MnFe₂Pt₂Ni₇ (Pmmm); PBE (remark: another spin order may be lower); magnetic moment per formula unit 14.45 μB
LiCu₄₇Sn₁₆ (Cm); r2SCAN; magnetic moment per formula unit 0.00 μB
Hf₂B₂N (R3̄m); PBEsol; magnetic moment per formula unit 0.00 μB
Be₈Hf₉Te₈ (P3̄m1); r²SCAN+rVV10; magnetic moment per formula unit 0.00 μB
Ti₄Ir₂Pd₃ (C2/m); r2SCAN; magnetic moment per formula unit 1.4 μB
NiCo₅S₈ (F4̄3m); r2SCAN; magnetic moment per formula unit 1.00 μB
Mg₂PtGaO₆ (R3); r2SCAN; magnetic moment per formula unit 0.9 μB
LuMgHf2N4 (I-4m2); r2SCAN; magnetic moment per formula unit 0.00 μB
Ti₂GeSi (P2₁/m); r2SCAN; magnetic moment per formula unit 0.00 μB
NaW₂O₆ (I4/mmm); r2SCAN; magnetic moment per formula unit 0.00 μB
BeZrI₆ (Cm); r2SCAN; magnetic moment per formula unit 0.00 μB
AuCrTe2 (R-3m); optPBE-vdW (remark: other calculations of this phase find no net moment); magnetic moment per formula unit 2.99 μB
Th₂NbVN₆ (R3); r2SCAN; magnetic moment per formula unit 0.00 μB
lithium fluoroborate (R3); r2SCAN; magnetic moment per formula unit 0.00 μB
V₆Mo₅Al (Immm); r2SCAN; magnetic moment per formula unit 0.00 μB
Mn₄Rh₇Ge₆ (Im3̄m); r2SCAN; magnetic moment per formula unit 0.00 μB
V2Ru2Pt3Au (Fmmm); r2SCAN (remark: doubtful; another spin order may be lower); magnetic moment per formula unit 0.59 μB
ScCo2Zn (Cmcm); vdW-DF-cx; magnetic moment per formula unit 0.01 μB
NaMnP2O7 (P-1); PBE+U (remark: another spin order may be lower); magnetic moment per formula unit 4.00 μB
Gd₁₂V₁₁O₃₆ (P1̄); r2SCAN; magnetic moment per formula unit 65.00 μB
BaCuSb (P63/mmc); r2SCAN; magnetic moment per formula unit 0.00 μB
Na₂FeIO₆ (P2₁/c); HSE06; magnetic moment per formula unit 0.00 μB
TlTiWO5F (Ima2); HSEsol; magnetic moment per formula unit 0.00 μB
Zr₅MoN₆ (C2/m); r2SCAN; magnetic moment per formula unit 0.00 μB